Simulation summary

triclinic Na2Cu5Si4O14 in No. 2; r2SCAN; shear modulus: 39 GPa; Young's modulus: 98 GPa
tetragonal MgIn4Sn5 in No. 123; r2SCAN; shear modulus: 5.1 GPa; Young's modulus: 14.7 GPa; Poisson ratio: 0.45; density: 6.81 g/cm³; hydrostatic bulk modulus: 45.6 GPa; universal anisotropy index: 31
monoclinic Ba2Ir2Sn2B in No. 12; r2SCAN; shear modulus: 23.0 GPa; Young's modulus: 59.1 GPa; Poisson ratio: 0.29; density: 8.21 g/cm³; hydrostatic bulk modulus: 40.5 GPa; universal anisotropy index: 1.7
tetragonal TiTa2W5 in No. 139; r2SCAN; shear modulus: 73.6 GPa; Young's modulus: 202 GPa; Poisson ratio: 0.37; density: 16.9 g/cm³; hydrostatic bulk modulus: 258 GPa; universal anisotropy index: 0.07
triclinic Na4WO5 in No. 2; r2SCAN; shear modulus: 48.1 GPa; Young's modulus: 117 GPa; Poisson ratio: 0.22; density: 4.98 g/cm³; hydrostatic bulk modulus: 69.3 GPa; universal anisotropy index: 0.43
monoclinic ordered NiGe0.75Si0.25 in No. 11; r2SCAN; shear modulus: 75.3 GPa; Young's modulus: 195 GPa; Poisson ratio: 0.29; density: 7.71 g/cm³; hydrostatic bulk modulus: 155 GPa; universal anisotropy index: 1.5
BaAgAs in P-6m2; r2SCAN+rVV10; shear modulus: 33.2 GPa; Young's modulus: 82.5 GPa; Poisson ratio: 0.24; density: 6.48 g/cm³; hydrostatic bulk modulus: 51.8 GPa; universal anisotropy index: 0.24
tetragonal Mg2ZrRh4Sn in No. 123; r2SCAN; shear modulus: 68.5 GPa; Young's modulus: 180 GPa; Poisson ratio: 0.32; density: 8.81 g/cm³; hydrostatic bulk modulus: 164 GPa; universal anisotropy index: 0.69